[DFT (r2SCAN)] Ti3RhCo2 (P4/mmm) (remark: doubtful): cell volume (6 atoms) = 82.98 Å³
[DFT-PBE] Li₂WO₄(IV): cell volume (Z = 4) = 299.6 Å³
[PET-MAD-S 1.6+D3(BJ) (machine-learned potential)] LiRhSe₂ (R3m): cell volume (hexagonal axes) = 230.9 Å³, number of atoms in the cell = 12, volume per atom = 19.24 Å³
[DFT (r2SCAN)] PtAuAl₂ (P4mm): cell volume (4 atoms) = 63.00 Å³
[hybrid DFT (HSE06)] PuOs₂Ge₂ (I4/mmm): cell volume (10 atoms) = 180.9 Å³
[PBEsol+U] Zn2SeO (P-4m2): cell volume (8 atoms) = 121.6 Å³, volume per atom = 15.21 Å³
[DFT (r2SCAN)] Mg₆RhCu₂ (P-3m1): cell volume = 153.5 Å³, number of atoms in the cell = 9
[PET-OMAD-S (machine-learned potential)] Cd2Ge2PSb3 (C2): cell volume = 455.3 Å³, number of formula units Z = 2
[DFT-PBE] AgBiGe₂P₄ (I-4): cell volume (Z = 2) = 384.3 Å³
[DFT (r2SCAN)] β-CrPO₄ (Cmcm): cell volume (Z = 4) = 247.0 Å³
[SCAN] Ta₂AuAl (I4/mmm): cell volume = 130.6 Å³, number of atoms in the cell = 8
[r2SCAN+rVV10] InTi₃N₃ (P4/nmm): cell volume (14 atoms) = 168.8 Å³
[DFT (r2SCAN)] Rh₃Au (Pm-3m): cell volume = 59.09 Å³, number of atoms in the cell = 4
[DFT-PBEsol] CoCuAgAl₂ (Cmcm): cell volume (Z = 4) = 279.2 Å³, volume per atom = 13.96 Å³
[DFT-PBEsol] In2GaAlN4 (Fmm2) (remark: doubtful: it relaxed to a cell whose proportions differ from the given one's by over 8%): cell volume = 417.2 Å³, number of formula units Z = 4
[DFT (r2SCAN)] Ba₄SrBi₃O₁₂ (Im-3m): cell volume (Z = 2) = 665.2 Å³
[r2SCAN+rVV10] Mg4VO5 (I4/m): cell volume (Z = 2) = 187.0 Å³
[DFT (r2SCAN)] Zr6NiGa2 (P-62m): cell volume (Z = 1) = 179.4 Å³
[AM05] BiSe (Fm-3m): cell volume = 223.2 Å³, number of formula units Z = 4
[DFT-PBEsol] Co₇Al (Fm-3m): cell volume (Z = 4) = 340.3 Å³, volume per atom = 10.63 Å³
[DFT (r2SCAN)] CaZrSb (P4/nmm): cell volume (6 atoms) = 160.6 Å³
[DFT-PBEsol] ZnIn2SnSb4 (Fmm2): cell volume (Z = 4) = 1052 Å³, volume per atom = 32.86 Å³
[DFT (r2SCAN)] LuGaB2O6 (R-3): cell volume (hexagonal axes) = 297.4 Å³, number of atoms in the cell = 30, volume per atom = 9.913 Å³
[revPBE+D3(BJ)-ATM] ScPO₄ (I-4): cell volume (12 atoms) = 227.0 Å³